formula	symmetry	functional	result
SrYb2SbBr3	P4/mmm	r2SCAN+rVV10	volume of the conventional unit cell 231.4 Å³; number of formula units Z 1
Ge3AsTe6	P21/m	r2SCAN+rVV10	volume of the conventional unit cell (Z = 2) 577.6 Å³; volume per atom 28.88 Å³